Simulation summary

crystal, symmetry, case, method, remark, result
Fe2CoPt4Cu, P4mm, -, DFT-r2SCAN, -, "3d orbital population per Cu atom (occupied states) 9.7; copper 3d band centre (filled states only, Fermi level at zero) -2.41 eV"
rhombohedral MgPd4Sc2Zn, R-3m, -, DFT-r2SCAN, -, density of states at the Fermi energy 0.57 per eV per atom
crystalline CuMo on amorphous HfO2, -, -, DFT-r2SCAN, a learned potential made the glass; this method failed its lab check, effective work function (EWF) 4.019 eV
rhombohedral Hf2In2Ir3, R-3m, -, DFT-r2SCAN, -, absorption cross section per unit volume of a small sphere in water from 400 to 700 nm 13 μm²/μm³; absorption cross section per unit volume of a small sphere in water from 700 to 1350 nm 5.4 μm²/μm³
triclinic Ga3InO6, P-1, In 3d5/2 XPS peak, DFT-HSE06, -, binding energy with respect to the top of the valence band 439.10 eV
monoclinic BiLa2NiO6, P21/c, -, r²SCAN+U, -, "rms vibrational amplitude of La in the a direction at 298 K 0.082 Å; rms displacement u_rms of La along [010] at T = 298 K 0.078 Å; root mean square atomic displacement (La, ∥ c, 298 K) 0.084 Å; rms vibrational amplitude of Bi in the a direction at 298 K 0.070 Å; rms displacement u_rms of Bi along [010] at T = 298 K 0.070 Å; root mean square atomic displacement (Bi, ∥ c, 298 K) 0.073 Å"
Pd2InSi, P21/c, -, DFT-r2SCAN, -, reflectivity (450 nm) 52 %; reflectivity (550 nm) 54 %; reflectivity (633 nm) 58 %; reflectivity (650 nm) 59 %
Ta4CoP, P4/mcc, -, DFT-r2SCAN, -, real permittivity ε′ at 633 nm 9.8; ε_2 at 633 nm 30
monoclinic K2NpSe6Sm2, C2/m, -, r²SCAN+rVV10, 4f levels left out, calculated minimum direct band gap 1.44 eV
trigonal NTaTi, P3m1, -, DFT-r2SCAN, -, EPC constant λ 0.21; proportion of the total e-ph coupling strength λ carried by the three lowest-lying branches 44 %; superconducting transition temperature 0.00 K; T_c (anisotropic) 0.00 K; renormalized Sommerfeld coefficient γ_0(1 + λ_ep) 2.1 mJ/(K² mol of formula units); DOS at E_F summed over both spin channels 0.25 per eV per atom
filled skutterudite As12LaOs4, -, -, DFT-r2SCAN, -, ΔE_f -0.44 eV/atom
monoclinic Sc3SnZr, P21/m, -, DFT-r2SCAN, -, modulus of elasticity in shear 41.2 GPa; Young's modulus of elasticity 105 GPa; Poisson ratio (ν) 0.27; theoretical density 5.00 g cm⁻³; modulus of hydrostatic compression 75.7 GPa; universal anisotropy 0.22